When rhombohedral Cu₂LaNi (No. 160) is calculated with r2SCAN, the conventional cell volume (hexagonal axes, Z = 3) is 215.2 Å³.
We ran r2SCAN+rVV10 on monoclinic As₇Cs₃ (No. 4) and found that its conventional cell volume (Z = 2) is 739.6 Å³ and its volume per atom is 36.98 Å³.